formula  space group  system  method  remark  result
Ba1 Ca2 O12 Y6  P-6, hexagonal  free holes  r2SCAN+SOC  The holes are so heavy that they may hop rather than move in bands, which the calculation assumes  S (600 K, doping 1e+18 cm⁻³) 819 μV/K; S (600 K, doping 1e+19 cm⁻³) 620 μV/K; S (600 K, doping 1e+20 cm⁻³) 422 μV/K; S (600 K, doping 1e+21 cm⁻³) 225 μV/K
wurtzite beryllium oxide  -  mobile electrons  r2SCAN+SOC  -  S (600 K, doping 1e+18 cm⁻³) -516 μV/K; S (600 K, doping 1e+19 cm⁻³) -320 μV/K; S (600 K, doping 1e+20 cm⁻³) -141 μV/K
Ag2 Ba1 O4  I41/a, tetragonal  mobile electrons  r2SCAN+SOC  The undoped crystal's own electrons and holes change the coefficient by 10 μV/K or more up to 10¹⁹ per cm³ at 900 K, and the second set's often at heavier doping and lower temperature too. Those values hang on the gap, and on giving electrons and holes the same relaxation time. r2SCAN usually makes a gap too narrow; The electrons are so heavy that they may hop rather than move in bands, which the calculation assumes  S (600 K, doping 1e+18 cm⁻³) -838 μV/K; S (600 K, doping 1e+19 cm⁻³) -640 μV/K; S (600 K, doping 1e+20 cm⁻³) -442 μV/K; S (600 K, doping 1e+21 cm⁻³) -245 μV/K
ordered CdSnSb0.5P1.5  C2, monoclinic  mobile electrons  HSE06+SOC  -  S (600 K, doping 1e+18 cm⁻³) -260 μV/K; S (600 K, doping 1e+19 cm⁻³) -106 μV/K
15R-ZnS  R3m  holes  HSE06+SOC  -  S (600 K, doping 1e+18 cm⁻³) 652 μV/K; S (600 K, doping 1e+19 cm⁻³) 454 μV/K; S (600 K, doping 1e+20 cm⁻³) 263 μV/K; S (600 K, doping 1e+21 cm⁻³) 108 μV/K
valentinite (antimony trioxide)  -  mobile electrons  r2SCAN+SOC  -  S (600 K, doping 1e+18 cm⁻³) -574 μV/K; S (600 K, doping 1e+19 cm⁻³) -377 μV/K; S (600 K, doping 1e+20 cm⁻³) -190 μV/K; S (600 K, doping 1e+21 cm⁻³) -66 μV/K
zirconium silicate  I41/amd, tetragonal  free holes  HSE06+SOC  -  S (600 K, doping 1e+18 cm⁻³) 754 μV/K; S (600 K, doping 1e+19 cm⁻³) 556 μV/K; S (600 K, doping 1e+20 cm⁻³) 361 μV/K; S (600 K, doping 1e+21 cm⁻³) 190 μV/K
Sb2Se2S  R-3m  holes  HSE06+SOC  -  S (600 K, doping 1e+18 cm⁻³) 148 μV/K; S (600 K, doping 1e+19 cm⁻³) 222 μV/K; S (600 K, doping 1e+20 cm⁻³) 158 μV/K
Ag1 F10 P1 Xe2  I4/mcm, tetragonal  mobile electrons  r2SCAN+SOC  -  S (600 K, doping 1e+18 cm⁻³) -697 μV/K; S (600 K, doping 1e+19 cm⁻³) -499 μV/K; S (600 K, doping 1e+20 cm⁻³) -305 μV/K; S (600 K, doping 1e+21 cm⁻³) -132 μV/K
Al1 Ge1 S1  R-3m, rhombohedral  mobile electrons  HSE06+SOC  -  S (600 K, doping 1e+18 cm⁻³) -638 μV/K; S (600 K, doping 1e+19 cm⁻³) -445 μV/K; S (600 K, doping 1e+20 cm⁻³) -251 μV/K; S (600 K, doping 1e+21 cm⁻³) -95 μV/K
Ag3 S4 Sb1  I-42m, tetragonal  mobile electrons  HSE06+SOC  -  S (600 K, doping 1e+18 cm⁻³) -370 μV/K; S (600 K, doping 1e+19 cm⁻³) -185 μV/K; S (600 K, doping 1e+20 cm⁻³) -65 μV/K
calcium niobium oxynitride  Pmc21, orthorhombic  mobile electrons  r2SCAN+SOC  -  S (600 K, doping 1e+18 cm⁻³) -740 μV/K; S (600 K, doping 1e+19 cm⁻³) -542 μV/K; S (600 K, doping 1e+20 cm⁻³) -345 μV/K; S (600 K, doping 1e+21 cm⁻³) -156 μV/K
Ga2 Ru1  Fddd, orthorhombic  free holes  r2SCAN+SOC  The undoped crystal's own electrons and holes change the coefficient by 10 μV/K or more up to 10¹⁹ per cm³ at 600 K and up to 10¹⁹ at 900 K, and the second set's often at heavier doping and lower temperature too. Those values hang on the gap, and on giving electrons and holes the same relaxation time. HSE06 gives these bands a gap of 0.59 eV  S (600 K, doping 1e+18 cm⁻³) 188 μV/K; S (600 K, doping 1e+19 cm⁻³) 193 μV/K; S (600 K, doping 1e+20 cm⁻³) 100 μV/K
Ag1 K2 Nb1 S4  Fddd, orthorhombic  free holes  r2SCAN+SOC  -  S (600 K, doping 1e+18 cm⁻³) 710 μV/K; S (600 K, doping 1e+19 cm⁻³) 512 μV/K; S (600 K, doping 1e+20 cm⁻³) 316 μV/K; S (600 K, doping 1e+21 cm⁻³) 141 μV/K
Cd1 P1 Sb1  C2, monoclinic  free holes  HSE06+SOC  -  S (600 K, doping 1e+18 cm⁻³) 548 μV/K; S (600 K, doping 1e+19 cm⁻³) 353 μV/K; S (600 K, doping 1e+20 cm⁻³) 175 μV/K; S (600 K, doping 1e+21 cm⁻³) 60 μV/K
Be2 Ho2 O7 Si1  P-421m, tetragonal  free holes  r2SCAN+SOC  The holes are so heavy that they may hop rather than move in bands, which the calculation assumes  S (600 K, doping 1e+18 cm⁻³) 850 μV/K; S (600 K, doping 1e+19 cm⁻³) 652 μV/K; S (600 K, doping 1e+20 cm⁻³) 454 μV/K; S (600 K, doping 1e+21 cm⁻³) 257 μV/K